1. CaGaSbO5 (#15): HSE06 electronic permittivity 3.34, refractive index 1.83, birefringence 0.040, reflectance below the gap 0.086, electronic polarisability 10.7 Å³ per formula unit